First-principles data

Crystal & Symmetry & Method & Result \\
\hline
Sc3InN4 & P2_1/m, #11 & DFT (PBE) & conventional cell volume 190.6 Å³; number of formula units Z 2; volume per atom 11.91 Å³ \\
Li3Sb & Immm & MACE-MPA-0 (machine-learned potential) & conventional cell volume (8 atoms) 141.1 Å³; volume per atom 17.64 Å³ \\
Mn6RhAl3 & R-3m, #166 & r2SCAN meta-GGA & conventional cell volume (hexagonal axes) 425.7 Å³; number of formula units Z 3; volume per atom 14.19 Å³ \\
body-centered cubic tin & - & PET-MAD-S 1.6 (machine-learned potential) & conventional cell volume (2 atoms) 53.29 Å³ \\
Sc2Ti3Mn3P4 & Pmm2, #25 & DFT (PBEsol) & conventional cell volume (Z = 1) 167.8 Å³ \\
Na2CaO2 & P-3m1, #164 & r2SCAN meta-GGA & conventional cell volume (Z = 1) 67.90 Å³ \\
RbMg4P3 & R-3m, #166 & r2SCAN meta-GGA & conventional cell volume (hexagonal axes, Z = 3) 575.8 Å³ \\
Tl2SCl6 & Fm-3m & HSE06 hybrid DFT & conventional cell volume 990.1 Å³; number of formula units Z 4; volume per atom 27.50 Å³ \\
Ca2TiVO6 & P4/mmm & PET-OMat-S (machine-learned potential) & conventional cell volume (Z = 1) 115.8 Å³; volume per atom 11.58 Å³ \\
Cr & Pm-3n & r2SCAN meta-GGA & conventional cell volume 91.69 Å³; number of atoms in the cell 8; volume per atom 11.46 Å³ \\
TlAuBr2 & C2/m, #12 & r²SCAN+rVV10 & conventional cell volume (Z = 2) 238.2 Å³; volume per atom 29.78 Å³ \\
GeS2 & Ibam & DFT (PBEsol) & conventional cell volume 329.5 Å³; number of atoms in the cell 12 \\